formula & space group & method & magnetic anisotropy constant [MJ/m³] & magnetic anisotropy energy [meV per magnetic atom] & magnetic anisotropy field [T] & magnetic hardness parameter & bound on the energy product [kJ/m³] & spin magnetisation [T] \\
\hline
Fe3Ni3Pt2 & Pmmm & r2SCAN+SOC & 2.67 & 0.28 & 4.7 & 1.28 & 409 & 1.43 \\
Co₆VSi & P4/mmm, No. 123 & r2SCAN+SOC & 0.19 & 0.015 & 0.55 & 0.56 & 153 & 0.88 \\